First-principles data

| Formula | Symmetry | System | Method | Result |
|---|---|---|---|---|
| Li2BeSiTe4 | I-4 | at 300 K | r2SCAN+rVV10 | frequency below which heat is carried in 100 nm grains (50%) 45 cm-1; frequency below which heat is carried in 100 nm grains (90%) 93 cm-1 |
| SrCoF6 | R-3 | - | r2SCAN+U | other spins edge below the valence band top 0.41 eV; other spins edge above the conduction band bottom 0.56 eV |